Computed values

With hybrid DFT (HSE06), we obtain for the (001) LiCrGe2O6 surface (space group C2/c, no. 15) (5.1 Å thick film) a magnetic moment of 0.30 μB/atom.
With r2SCAN+rVV10, we obtain for C6H4HgN4S2 (space group C2/c, no. 15) a rms displacement at 298 K (S, a) of 0.166 Å, a rms displacement at 298 K (S, b) of 0.192 Å and a rms displacement at 298 K (S, c) of 0.173 Å.
Calculations on potassium chromium vanadium sulfide (K2Cr2VS6) (space group C2/m, no. 12) with DFT (r2SCAN) yield a site moments (Cr) of 2.76 μB and a site moments (V) of 1.16 μB.
Calculations on silver molybdenum oxide (Ag3Mo2O8) (space group Cmce, no. 64) with DFT (r2SCAN) yield a mean Bader basin volume (Ag) of 16.7 Å³, a mean Bader basin volume (Mo) of 11.4 Å³ and a mean Bader basin volume (O) of 15.1 Å³.
With hybrid DFT (HSE06), we obtain for Ta2Cu (space group I4/mmm) a density of states within about 0.2 eV of the Fermi level of 0.662 states/eV per atom and a mean Fermi velocity of 5.444 10⁵ m/s.
Calculations on InSiS3 (space group C2/m, no. 12) with HSE06+D3(BJ) yield an electron effective mass of 0.54 m_e.
Calculations on Li on Zn's site in Zn4V2O9 (space group P21) (site 2a at 0.26 0.38 0.74) with r2SCAN with HSE06 band edges yield a zero phonon line (electron capture at charge 0) of 3.14 eV, a relaxation energy (electron capture at charge 0) of 1.00 eV, a mean phonon energy (electron capture at charge 0) of 42 meV, a lower bound on the Huang Rhys factor (electron capture at charge 0) of 24.0, a classical barrier to nonradiative capture (electron capture at charge 0) of 1.14 eV and an emission peak if radiative (electron capture at charge 0) of 2.14 eV.
Calculations on ZnMn2F6 (space group P42/mnm) with r2SCAN+U yield a mean Bader charge (Zn) of 1.53 e, a mean Bader charge (Mn) of 1.66 e and a mean Bader charge (F) of -0.81 e.
Calculations on intermetallic LaCuZn (space group Pmma, no. 51) with DFT (r2SCAN) yield a states at the Fermi level of 0.74 per eV per atom.
With hybrid DFT (HSE06), we obtain for neptunium plutonium sulfide (Np2PuS6) (space group Immm, no. 71) a theoretical band gap of 1.10 eV.
Calculations on strontium indium chloride (Sr3In2Cl8) (space group C2/m, no. 12) with r2SCAN+rVV10 yield a formation energy of -2.23 eV/atom.
With DFT (r2SCAN), we obtain for lanthanum gallium nitride (La6Ga2N) (space group C2/m, no. 12) a colour CIELAB (L*) of 80, a colour CIELAB (a*) of -2, a colour CIELAB (b*) of 0.00 and a colour CIELAB (C*) of 2.